DFT results

Within DFT-HSE06, Pb6SSe5 in C2/m (-0.5% biaxial strain in the (100) plane) is found to have a calculated E_g of 0.72 eV.